Formula; Space group; Case; Theory; Result
hexagonal Mn5Si3; -; (10-10) surface plane, outermost layer Si, subsurface Mn; DFT-r2SCAN; local magnetic moment of the topmost Mn atoms 2.94 μB
hexagonal AlFe3Sc2; P6_3/mmc, #194; (10-10) surface plane, outermost layer Sc2Fe, subsurface 2 Fe; DFT-r2SCAN; local magnetic moment of the topmost Fe atoms 2.77 μB
Cu5Cr2O10; P-1; (010) surface, ending in O (out of CuO) over O (out of CrO), Cr (out of CrO), O, Cu (out of CuO) and O; DFT-r2SCAN; local magnetic moment of the topmost Cu atoms 0.55 μB
MnSnF4; P-1; (1-11) surface, ending in F over F and F; r2SCAN+U; local magnetic moment of the topmost Mn atoms 4.14 μB
Yb2MgS4; Fd-3m; (110) surface, ending in half a plane of YbS2 over YbMgS2; DFT-r2SCAN; local magnetic moment of the topmost Yb atoms 0.51 μB
γ-Ni2SiO4; -; (110) surface plane, outermost layer half a plane of NiO2, subsurface NiSiO2; r2SCAN+U; local magnetic moment of the topmost Ni atoms 1.61 μB
tetragonal WNiSr2O6; I4/m, #87; (101) surface plane, outermost layer half a plane of Ni, subsurface O; r2SCAN+U; local magnetic moment of the topmost Ni atoms 1.52 μB
cubic Ga6CoLa2; Fm-3m, #225; (110) surface plane, outermost layer 2 Ga, subsurface La2CoGa2; DFT-r2SCAN; local magnetic moment of the topmost Co atoms 1.64 μB
tetragonal CrB; I41/amd; (101) surface, ending in Cr over B and Cr; DFT-r2SCAN; local magnetic moment of the topmost Cr atoms 2.50 μB
trigonal SnMnZnF6; P-31c, #163; (10-12) surface plane, outermost layer 2 F, subsurface F; r2SCAN+U; local magnetic moment of the topmost Mn atoms 4.11 μB
tetragonal CrSrF4; I4/mcm, #140; (001) surface plane, outermost layer half a plane of Cr, subsurface 2 F; r2SCAN+U; local magnetic moment of the topmost Cr atoms 2.95 μB